RhGeSe4 (C2/m) was studied in r²SCAN+rVV10, where its formation energy equals -0.38 eV/atom.
Within DFT-PBEsol, a (001)-oriented surface of Al$_5$Fe (Pmma) (6.9 Å thick film) is found to have a density of states within about 0.2 eV of the Fermi level of 0.574 states/eV per atom.
HgKSbTe$_3$ (Pmn2$_1$) was studied in DFT (r2SCAN), where its formation energy equals -0.47 eV/atom.
A (110)-oriented surface of MnCu$_2$AgSe$_4$ (I$\bar{4}$2m) (terminated by a half-occupied layer of Cu, with Se beneath) was studied in DFT (r2SCAN), where its surface energy equals 0.42 J/m2.